LDA run on MgGa4P4S (R3m, rhombohedral) finished: hole effective mass (harmonic mean over directions) = 0.234 m₀
r²SCAN+SOC run on Nb2FeP (P2_1/m, monoclinic) finished: magnetic anisotropy energy density = 0.32 MJ/m³, magnetic anisotropy ΔE = 0.12 meV per magnetic atom
r²SCAN run on CaLaGe3 (Cmcm, orthorhombic) finished: interband ε2 at 3 eV = 15, interband ε2 at 5 eV = 8.3
r²SCAN run on Mg2Pd3O8 (C2/m, monoclinic) finished: Mg-projected ⟨ωph⟩ = 302 cm-1, Pd-projected ⟨ωph⟩ = 272 cm-1, O-projected ⟨ωph⟩ = 480 cm-1
r²SCAN+U run on Sr2YCu2CrO8 (P4/mmm, tetragonal) finished: largest sphere-integrated spin magnetic moment = 0.90 μ_B
HSE06 run on brookite TiO2 (Pbca), +0.8% uniaxial strain along [001] finished: theoretical lowest direct band-gap energy E_dir = 3.884 eV [measured: unstrained TiO2 (brookite, Pbca): band gap = 3.2 eV (approximate)]
r²SCAN+rVV10 run on La5Zn2N2 (Ima2) finished: La 5d partial density of states at the Fermi level per eV per La atom = 0.81, La 4f partial density of states at the Fermi level per eV per La atom = 0.064, Zn 3d partial density of states at the Fermi level per eV per Zn atom = 0.009, N 2p partial density of states at the Fermi level per eV per N atom = 0.069
MACE-MPA-0 (machine-learned potential) run on CaRhP (I41md) (remark: without LO-TO splitting) finished: maximum zone-center phonon frequency (no LO-TO splitting) = 299 cm-1
r²SCAN shifted to the HSE06 gap run on Ac2MgMnS5 (Cmc21) finished: refractive index for 589 nm light polarised parallel to the a-axis = 2.55, refractive index nb at 589 nm = 2.52, real part of the refractive index for E ∥ c at 589 nm = 2.52
HSE06 run on CrRhGeO6 (P4_2nm, tetragonal) finished: theoretical Eg (direct) = 0.09 eV
HSE06 run on (10-10)-oriented Fe2CoNi3 surface (P-3m1, trigonal), film thickness 8.5 Å finished: theoretical energy band gap = 0.0 eV
PET-OMAD-S (machine-learned potential) run on TiSi4TaC6 (P3m1), +2.4% biaxial strain in the (10-10) plane, other dimensions held finished: ΔE vs. the undeformed cell = 19.37 meV atom⁻¹, avg. in-plane stress (+ = tension) = 10.69 GPa
r²SCAN run on Tc2Co3Al (Cmmm) finished: net magnetic moment μ = 1.2 μ_B/atom
r²SCAN+rVV10 run on FeInIrS5 (C2/m) finished: formation enthalpy = -0.6 eV/atom
r²SCAN run on Zr5CSb3 (P6_3/mcm, hexagonal) finished: (ρλ)_max (worst transport axis) = 35.9 ×10⁻¹⁶ Ω m²
HSE06 run on Rb2VO(P2O7) (Pnma, orthorhombic) finished: highest V on-site moment magnitude within atom-centered spheres = 0.70 μ_B
r²SCAN run on Y2Ni2O7 (Imma, orthorhombic) finished: bulk modulus B0 = 207 GPa
r²SCAN with HSE06 band edges run on kyawthuite (bismuth antimonate), W dopant on a Sb site (remark: further charges may be stable) finished: unpaired electron count at charge +1 = 0.00, unpaired electron count at charge 0 = 1
HSE06 run on YPd5S (P4/mmm, tetragonal) finished: near-Fermi-level density of states (DOS, window half-width ≈ 0.2 eV) = 0.328 states/eV per atom
r²SCAN+rVV10 run on Eu(NH3)2(BH4)2 (Pbcn) finished: ⟨V_Bader⟩(N) = 17.5 Å³, ⟨V_Bader⟩(H) = 7.5 Å³, ⟨V_Bader⟩(Eu) = 19.0 Å³, ⟨V_Bader⟩(B) = 3.6 Å³
r²SCAN run on (100)-oriented WMnB surface (Pnma, orthorhombic), B-terminated, with Mn beneath finished: magnetization integrated within the sphere around each topmost Mn atom = 3.18 μ_B
r²SCAN run on ordered Ba0.5Sr0.5CrO4 (R-3, rhombohedral) finished: E above hull = 47 meV atom⁻¹, cohesive energy per atom = 5.32 eV/atom, density ρ = 4.13 g/cm3
r²SCAN run on Cu2CdSiSeS3 (Cm), at 600 K finished: median MFP of heat-carrying phonons = 62 nm, median group velocity vg of the heat carriers = 2.4 km/s, κ-weighted median phonon relaxation time = 22 ps
r²SCAN run on CaMnB4 (Cmmm, orthorhombic) finished: single-crystal elastic constant C44 = 179 GPa, single-crystal elastic constant C55 = 181 GPa, single-crystal elastic constant C66 = 205 GPa
r²SCAN+rVV10 run on Rb2Li2USe4 (C2/m) finished: largest sphere-integrated spin magnetic moment = 1.98 μ_B
r²SCAN run on LaRuPdGe2 (I-4m2, tetragonal) finished: theoretical energy band gap = 0.0 eV
r²SCAN run on EuRh3B2 (P6/mmm) finished: ⟨V_Bader⟩(Eu) = 16.6 Å³, ⟨V_Bader⟩(Rh) = 15.9 Å³, ⟨V_Bader⟩(B) = 7.7 Å³
r²SCAN+rVV10 run on SrCeP2 (R-3m, rhombohedral) finished: NN Ce–P separation = 2.86 Å, NN Sr–P separation = 3.11 Å
r²SCAN shifted to the HSE06 gap run on K4GeO4 (P-1) finished: refractive index at 589 nm at 20° to the c axis = 1.63, refractive index at 589 nm in a direction 20° from the b axis = 1.63, n(589 nm) at 41° from the a axis = 1.64
r²SCAN+rVV10 shifted to the HSE06 gap run on RbMgInBr6 (P-31c) finished: long-wavelength refractive index = 1.78, ε∞ = 3.17, index of refraction at 589 nm = 1.82, optical birefringence (λ → ∞) = 0.024, birefringence Δn at 589 nm = 0.031, Abbe value = 26
r²SCAN+U run on Tl3Cu2PdF9 (C2, monoclinic) finished: cell volume per atom = 15 A^3/atom
r²SCAN run on MgNi2RhN (P4/mmm, tetragonal) finished: Ni 3d partial density of states at the Fermi level per eV per Ni atom = 0.91, Rh 4d partial density of states at the Fermi level per eV per Rh atom = 1.14, N 2p partial density of states at the Fermi level per eV per N atom = 0.58